Calculated properties

VCoNi2 (space group Cmcm) was studied in r2SCAN, where its unit-cell volume equals 174.2 Å³ and its number of formula units Z equals 4. Sn2Si3Ge3C2 (space group P3m1) was studied in PBE, where its unit-cell volume (10 atoms) equals 196.7 Å³. BiKO₂ (space group C2/c) was studied in PBEsol, where its unit-cell volume equals 300.1 Å³ and its number of formula units Z equals 4. Within SevenNet-l3i5 (machine-learned potential), La3ZrO (space group Pm-3m) is found to have a unit-cell volume (Z = 1) of 131.4 Å³.